DFT results

Task: estimate the r2SCAN result for indium substituting for gallium neighboring a nitrogen self-interstitial in GaN (remark: In_Ga–N_i(-1) is lower with its parts further apart).
Answer: (0/−1) CTL above the VBM 2.11 eV

Q: What does HSE06 give for N on C's site next to a vacancy of C in 3C-SiC [F-43m]?
A: The (+3/+2) CTL above the VBM is 1.22 eV, the (+3/+2) CTL below the CBM is 1.01 eV, the (+2/+1) CTL above the VBM is 1.31 eV, the (+2/+1) CTL below the CBM is 0.91 eV, the (+1/0) CTL above the VBM is 1.91 eV and the (+1/0) CTL below the CBM is 0.32 eV.